Crystal; Space group; Case; Method; Remark; Result
InPS3Se; P1; hole transport; HSE06 with spin–orbit coupling; -; highest power factor normalised by the relaxation time at 300 K with a Seebeck coefficient of magnitude no less than 100 microvolts per K 4.0 ×10¹⁰ W/(m K² s)
IrBr2Cl6; C2/c; -; r2SCAN+rVV10; -; "electron effective mass mn* (density of states) 12 m_e; NC (300 K) 1e+21 per cm³; spacing of the two lowest conduction bands in the spin channel of the CBM 0.05 eV; hole mass 2.1 m_e; m*_DOS,h 5.1 m_e; effective density of states in the valence band at 300 K 2.9e+20 per cm³"
Os3Tl on top of amorphous ZrO2; -; -; r²SCAN; a learned potential made the glass; "work function of the metal surface exposed by separating the interface 4.235 eV; work of separation W_sep without relaxation 0.431 J/m²"
Cd4GeSe6; Cc; -; r2SCAN+rVV10; -; "electron effective mass mn* (density of states) 0.17 m_e; NC (300 K) 1.8e+18 per cm³; splitting between the lowest and second-lowest conduction bands 0.63 eV; hole mass 1.0 m_e; m*_DOS,h 1.1 m_e; effective density of states in the valence band at 300 K 3e+19 per cm³"
CoIr5; C2/m; -; r²SCAN; -; "electric field gradient Vzz at Co 2.12 ×10²¹ V/m²; Co quadrupolar coupling magnitude 21.6 MHz; frequency of the uppermost Co NQR line 4.62 MHz"
KScP2S6; Fdd2; -; HSE; -; computed energy band gap 3.78 eV
CaCr2F12; P-1; -; r2SCAN+U+rVV10; -; "nearest-neighbour Cr–F distance 1.71 Å; nearest-neighbour Ca–F distance 2.25 Å"
Au5MnZn6; Immm; -; r²SCAN; -; "elastic modulus c44 44.5 GPa; elastic modulus c55 25.2 GPa; elastic modulus c66 49.7 GPa"
Al3Hf2NiPt2Zr; Amm2; -; r²SCAN; -; "n(Hf 5d) per atom summed over filled states 3.0; barycentre of the filled part of the Hf 5d band referenced to the Fermi energy -3.03 eV; n(Zr 4d) per atom summed over filled states 3.0; barycentre of the filled part of the Zr 4d band referenced to the Fermi energy -2.78 eV; n(Ni 3d) per atom summed over filled states 8.9; barycentre of the filled part of the Ni 3d band referenced to the Fermi energy -2.52 eV"
KO8SbV2; Pnma; -; r2SCAN shifted to the HSE06 gap; -; "direct optical absorption onset E_onset at 1 μm⁻¹ 4.81 eV; computed absorption onset relative to the band gap 0.23 eV; direct optical absorption onset E_onset at 10 μm⁻¹ 5.05 eV; absorption coefficient at 589 nm from direct transitions 0.00 per μm; ideal PCE at 0.5 μm absorber thickness (direct transitions only) 0.0 %"
Co7NiSi16; Fm-3m; XPS Co 2p signal, reference: CoTe2, in space group 164; r²SCAN; -; "core-electron binding energy (CEBE) measured from the Fermi level 778.56 eV; chemical shift of the core level 0.50 eV; ΔBE (initial-state contribution) 0.35 eV; core-level shift due to final-state effects 0.14 eV"
ZrTe2/monolayer WSi2N4; -; -; r2SCAN+rVV10; -; "ideal work of separation (unrelaxed) 0.273 J/m²; height of the monolayer above the substrate surface 3.52 Å; contact work function 5.00 eV; vacuum level shift on adding the 2D layer -0.158 eV"
IrPt3Sb8; R-3; (0001) surface, 11.2 Å film; LDA; doubtful: it includes the strain energy of another functional's geometry; specific surface energy 1.25 J/m²
CoIr2Ta; I-4m2; -; PET-OMat-S (machine-learned potential); without LO-TO splitting; highest optical phonon frequency at Γ 179 cm-1
O6PTi2; C2/m; -; HSE; -; largest absolute integrated magnetization in any Ti atomic sphere 0.63 μ_B
CF2Sc2; R-3m; -; r2SCAN with spin–orbit coupling; -; "valence-band spin splitting 0.00 meV; valence-band spin-splitting constant 0.00 eV Å; conduction-electron spin splitting 0.00 meV; linear spin-splitting coefficient of the conduction band 0.00 eV Å"